Mg4HgPbSe4Te2 (Cm) was studied in DFT (LDA), where its effective mass of electrons equals 0.20 m0.
Within r2SCAN+rVV10, CdThBr6 (R-3) is found to have an effective mass of electrons of 1.50 m0.
Ag8GeS6 (Pna21) was studied in DFT (r2SCAN), where its effective mass of electrons equals 0.22 m0.
Within DFT (r2SCAN), Rb2IrO2F4 (C2/m) is found to have an effective mass of electrons of 43.00 m0.